According to r²SCAN, BaSrNiPtPb6 in Amm2 has a conventional cell volume (Z = 2) of 574.1 Å³.
According to PBE, NaBa<sub>4</sub>Sb<sub>3</sub>O<sub>12</sub> in Im-3m has a cell volume V (40 atoms) of 592.0 Å³.
According to MACE-MPA-0 (machine-learned potential), KRhS<sub>2</sub> (potassium rhodium sulfide) in P-3m1 has a cell volume (Z = 1) of 85.49 Å³ and a volume per atom of 21.37 Å³.
At the r²SCAN level, LaF<sub>3</sub> (lanthanum fluoride) in Pmmn shows a conventional cell volume of 101.3 Å³, a number of atoms in the cell of 8 and a volume per atom of 12.66 Å³.
According to r²SCAN, Sc<sub>10</sub>Zr<sub>5</sub>Ru<sub>10</sub>Ag<sub>9</sub>Si in I4 has a cell volume V (Z = 2) of 1226 Å³ and a volume per atom of 17.52 Å³.
At the r²SCAN level, CaCuP in P63/mmc shows a unit cell volume (6 atoms) of 110.0 Å³.
According to r²SCAN, Sc<sub>2</sub>Th<sub>3</sub>N<sub>6</sub> (scandium thorium nitride) in R-3c has a cell volume (hexagonal axes) of 951.7 Å³, a number of formula units Z of 6 and a volume per atom of 14.42 Å³.
At the PBEsol level, B2 AlIr shows a conventional cell volume (2 atoms) of 26.76 Å³.
According to optB88-vdW, PdPtIn<sub>2</sub> intermetallic in P4/mmm has a cell volume of 73.65 Å³ and a number of formula units Z of 1.
At the r2SCAN+rVV10 level, Au<sub>2</sub>SbSe<sub>3</sub> in P-1 shows a unit cell volume (Z = 4) of 639.1 Å³ and a volume per atom of 26.63 Å³.
At the r2SCAN+U level, IrMoO<sub>6</sub> (iridium molybdenum oxide) in Pn-3 shows a cell volume (32 atoms) of 401.6 Å³ and a volume per atom of 12.55 Å³.
According to r²SCAN, Ba<sub>2</sub>Sb<sub>2</sub>O<sub>5</sub> in Pnma has a unit-cell volume (Z = 4) of 752.8 Å³.
At the r²SCAN level, Ta<sub>2</sub>ReMn intermetallic in Fm-3m shows a volume of the conventional unit cell of 244.5 Å³, a number of atoms in the cell of 16 and a volume per atom of 15.28 Å³.
At the rVV10 level, PSI in C2/m shows a cell volume of 320.5 Å³, a number of atoms in the cell of 12 and a volume per atom of 26.71 Å³.
According to r2SCAN+rVV10, Hg<sub>3</sub>Cd<sub>5</sub>P<sub>16</sub> (mercury cadmium phosphide) in P1 has a unit cell volume of 553.2 Å³, a number of atoms in the cell of 24 and a volume per atom of 23.05 Å³.
According to SCAN, CSi<sub>3</sub> in P3m1 has a volume of the unit cell (4 atoms) of 58.89 Å³ and a volume per atom of 14.72 Å³.
According to r2SCAN+rVV10, CuGaS<sub>2</sub> (copper gallium sulfide) in P4/mmm has a unit cell volume of 62.00 Å³, a number of atoms in the cell of 4 and a volume per atom of 15.50 Å³.
According to PET-OMat-S (machine-learned potential), FeCo<sub>4</sub> intermetallic in P-3m1 has a volume of the conventional unit cell of 109.4 Å³ and a number of atoms in the cell of 10.
At the HSE12s level, Lu<sub>2</sub>C<sub>3</sub>N<sub>6</sub> in R32 shows a volume of the conventional unit cell (hexagonal axes) of 507.6 Å³ and a number of formula units Z of 3.
According to PBEsol, Fe<sub>8</sub>Co<sub>4</sub>SiGe<sub>3</sub> in P-43m has a unit cell volume of 176.3 Å³ and a number of atoms in the cell of 16.
At the r²SCAN level, D024 HfPt<sub>3</sub> in P6<sub>3</sub>/mmc shows a volume of the conventional unit cell (Z = 4) of 257.4 Å³.
According to PET-OMat-S (machine-learned potential), Pt2Mo-type MoNi<sub>2</sub> in Immm has a volume of the unit cell of 73.62 Å³ and a number of atoms in the cell of 6.
At the PBEsol level, SrMnO<sub>3</sub> (strontium manganite) in R-3c (remark: not the ground state) shows a cell volume (hexagonal axes) of 325.0 Å³ and a number of atoms in the cell of 30.
At the TPSS level, ZrNbAlC (zirconium niobium aluminum carbide) in P6<sub>3</sub>mc shows a cell volume V of 126.1 Å³, a number of formula units Z of 2 and a volume per atom of 15.77 Å³.